{"compound": "amorphous As50Sn15Sb5Se30", "method": "r²SCAN+rVV10", "remark": "a learned potential made the glass", "vibrational contribution to the entropy at 300 K [k_B per atom]": 5.04, "zero-point energy [meV/atom]": 24.7}
{"compound": "orthorhombic PuCoBaSe₃", "space_group": "Cmcm", "method": "r²SCAN+rVV10", "E above hull [meV/atom]": 35, "cohesive energy per atom [eV per atom]": 4.80, "density of states at the Fermi level [per eV per atom]": 0.04, "unrenormalized Sommerfeld coefficient γ_0 [mJ/(mol K²)]": 0.54, "crystallographic density D_x [g cm⁻³]": 7.12, "energy of formation including the spin-orbit interaction [eV per atom]": -1.608}